Calculated properties

Crystal, Space group, Method, Result
CaInCl6, Fm-3m, PBEsol, unit cell volume (32 atoms) 1111 Å³
Co3Ni2, C2/m, EAM (force field), conventional cell volume (10 atoms) 110.6 Å³
BaRh2GeP, I4mm, r2SCAN, unit cell volume (10 atoms) 208.5 Å³; volume per atom 20.85 Å³
CoZnO2, P-4m2, MACE-MPA-0 (machine-learned potential), conventional cell volume (4 atoms) 49.43 Å³
trigonal B6AsSb5, P3m1, LDA, volume of the unit cell (Z = 1) 203.2 Å³
Tl2Ba2CaCu2O8, I4/mmm, r2SCAN, conventional cell volume 443.4 Å³; number of atoms in the cell 30
AlSiCN, Pmn21, r²SCAN+rVV10, cell volume V (8 atoms) 82.88 Å³
monoclinic Mo2WGa3O12, C2/m, SevenNet-l3i5 (machine-learned potential), conventional cell volume (Z = 2) 400.5 Å³
tetragonal DyCoSi3, I4mm, PBEsol, unit cell volume 151.3 Å³; number of atoms in the cell 10; volume per atom 15.13 Å³
trigonal AlSnO3, P-31m, MS-PBEl, unit cell volume 141.4 Å³; number of formula units Z 2
orthorhombic MoS3 (molybdenum trisulphide), Imma, LDA, unit cell volume 291.0 Å³; number of formula units Z 4; volume per atom 18.19 Å³
cubic TaMoW2, Fm-3m, r2SCAN, volume of the unit cell (Z = 4) 261.0 Å³
BaGeAs2, I-42d, r2SCAN, volume of the conventional unit cell (16 atoms) 455.8 Å³
hexagonal YN (yttrium mononitride), P6_3/mmc, PBEsol, volume of the conventional unit cell 67.06 Å³; number of formula units Z 2
tetragonal TaMoN, P4/nmm, r²SCAN-L, unit-cell volume (6 atoms) 74.82 Å³; volume per atom 12.47 Å³
rhombohedral ScInGa2O6, R3, MACE-MPA-0 (machine-learned potential), "volume of the conventional unit cell (hexagonal axes, 30 atoms) 338.0 Å³"